DFT results

## Ga3NiY2 [Cm]
r2SCAN meta-GGA results
bulk modulus B_0: 89 GPa

## GaCo2AgTe4 [I-42m]
SevenNet-0 (machine-learned potential) results
remark: not the ground state
bulk modulus B_0: 50 GPa

## Zn5Pd4Nb [P4/mmm]
r2SCAN meta-GGA results
bulk modulus B_0: 159 GPa

## Ag4Lu [I4/m]
HSE06 hybrid DFT results
bulk modulus B_0: 85 GPa

## ordered Hf0.75Ti0.25Zn2 [P3m1]
r2SCAN meta-GGA results
bulk modulus B_0: 122 GPa

## In2Ni2LaB [P4/mmm]
DFT (PBEsol) results
bulk modulus B_0: 113 GPa

## Li2ZrY [Fm-3m]
HSE06 hybrid DFT results
bulk modulus B_0: 44 GPa

## IrCo4S8 [C2/m]
r2SCAN meta-GGA results
bulk modulus B_0: 100 GPa

## YScAl2 [P4/mmm]
r2SCAN meta-GGA results
bulk modulus B_0: 73 GPa

## Ga2Zn15Sc2 [R-3m]
r2SCAN meta-GGA results
bulk modulus B_0: 95 GPa

## Mg2Na3SbO6 [C2/m]
r2SCAN meta-GGA results
bulk modulus B_0: 107 GPa

## Sr4Ba3O7 [Immm]
r2SCAN meta-GGA results
bulk modulus B_0: 82 GPa

## VNb2Ti [P4/mmm]
r2SCAN meta-GGA results
bulk modulus B_0: 135 GPa

## ordered W0.5Mo0.5O3 [R3m]
N12 results
bulk modulus B_0: 137 GPa

## CuNb2 [Fmmm]
r2SCAN meta-GGA results
bulk modulus B_0: 161 GPa

## Mn2Fe3Sn3 [Pmmm]
MACE-MPA-0 (machine-learned potential) results
bulk modulus B_0: 96 GPa

## AlHf2Si2 [Immm]
r2SCAN meta-GGA results
bulk modulus B_0: 148 GPa

## Pd5ZnAl6 [P2/m]
r2SCAN meta-GGA results
bulk modulus B_0: 157 GPa

## HfRuPtGa [I-4m2]
r2SCAN meta-GGA results
bulk modulus B_0: 211 GPa

## Pd2Ge3 [P63/mmc]
DFT (PBEsol) results
bulk modulus B_0: 123 GPa

## Sn2Pd8As [P4/mmm]
r2SCAN meta-GGA results
bulk modulus B_0: 164 GPa

## W9V2Nb [Immm]
PET-OMAD-S (machine-learned potential) results
bulk modulus B_0: 264 GPa

## SnMg4SiO8 [I-4]
DFT (PBEsol) results
bulk modulus B_0: 103 GPa

## ZnKBP2O8 [C2/c]
r2SCAN meta-GGA results
bulk modulus B_0: 42 GPa

## ZnPt4Sr2Si3 [P-4m2]
r2SCAN meta-GGA results
bulk modulus B_0: 125 GPa

## Al4CuPt2 [P4/mmm]
DFT (PBEsol) results
bulk modulus B_0: 156 GPa

## ZnIn4P4S [R3m]
r²SCAN+rVV10 results
bulk modulus B_0: 70 GPa

## CuWTa2 [P4/mmm]
r2SCAN meta-GGA results
bulk modulus B_0: 220 GPa

## ordered Hg0.5Zn0.5Se [R3m]
r²SCAN+rVV10 results
bulk modulus B_0: 59 GPa

## BaNd2ZnO5 [I4/mcm]
r2SCAN meta-GGA results
bulk modulus B_0: 129 GPa

## Al2ZnO4 spinel [Fd-3m], on the r2SCAN structure
AFQMC, under hydrostatic pressure results
remark: in a supercell of 14 atoms, carried to the infinite crystal by the RPA
bulk modulus B_0: 226 GPa
observed: bulk modulus 201.7 GPa (gahnite, powder, isothermal, third-order Birch-Murnaghan, unusually high K' = 7.62)

## LaRh2Be3 [P6/mmm]
DFT-LDA results
bulk modulus B_0: 141 GPa